{"formula": "CeHoH2I4", "sg": "P-6m2", "xc": "r²SCAN+rVV10", "net magnetic moment excluding Ho 4f moments [μB per formula unit]": 1, "magnetisation without the holmium 4f contribution [T]": 0.053}